Computed values

r²SCAN+rVV10 with HSE06 band edges run on ZrGeTe4 in Cmc21, no. 36, V_Ge defect, Δμ at the growth limit of lowest defect ΔHf finished: defect formation energy ΔHD,q (q = +2, EF = EV) = 1.30 eV, defect formation energy ΔHD,q (q = +1, EF = EV) = 1.48 eV, defect formation energy ΔHD,q (q = 0, EF = EV) = 1.19 eV, defect formation energy ΔHD,q (q = -1, EF = EV) = 1.69 eV, defect formation energy ΔHD,q (q = -2, EF = EV) = 2.27 eV